Simulation summary

Compound & Symmetry & Theory & Average QTAIM atomic volume of Lu [Å³] & Average QTAIM atomic volume of Cu [Å³] & Average QTAIM atomic volume of Si [Å³] \\
\hline
LuCu2Si2 & I4/mmm & r²SCAN & 14.3 & 13.6 & 16.9 \\